We ran r²SCAN+rVV10 on In2TaBr8 in P-1 and found that its formation energy per atom is -0.92 eV per atom. When LaOs2 in P63/mmc is calculated with MS2, the formation energy per atom is 0.01 eV per atom. When Lu2InSi2 in Immm is calculated with PET-OMat-S (machine-learned potential), the formation energy per atom is -0.55 eV per atom. When Au3Zn in I4/mmm is calculated with r²SCAN, the formation energy per atom is -0.13 eV per atom. When Y3MoO6 in R-3 is calculated with r²SCAN+U, the formation energy per atom is -3.47 eV per atom. We ran r²SCAN+SOC on YRhAuCu in Pmmm and found that its formation energy per atom is -0.57 eV per atom. When Ni4SiAs3 in P-6m2 is calculated with LDA (remark: doubtful: it includes the strain energy of another functional's geometry), the formation energy per atom is -0.32 eV per atom. We ran r²SCAN+rVV10 on C9H8BrNO2 in P-1 and found that its formation energy per atom is -0.05 eV per atom. When Ga4SnSb2Se in I-4 is calculated with HSE, the formation energy per atom is -0.24 eV per atom. We ran r²SCAN on Sc3Ta2C4 in C2/m and found that its formation energy per atom is -0.70 eV per atom. When Ba5Mo2Tc3O15 in P63/mmc is calculated with SCAN, the formation energy per atom is -2.54 eV per atom. When Pt2CuSn4 in R-3m is calculated with r²SCAN, the formation energy per atom is -0.36 eV per atom. We ran GGA-PBEsol on SrMg2Sb2O8 in R-3 and found that its formation energy per atom is -2.02 eV per atom. We ran r²SCAN on Ba2(CN2)F2 in P-3m1 and found that its formation energy per atom is -2.32 eV per atom. We ran GGA-PBEsol on ordered Mg0.5Zn0.5S in Pmc21 and found that its formation energy per atom is -1.11 eV per atom. We ran r²SCAN on VAlSi14C16 in P3m1 and found that its formation energy per atom is -0.21 eV per atom.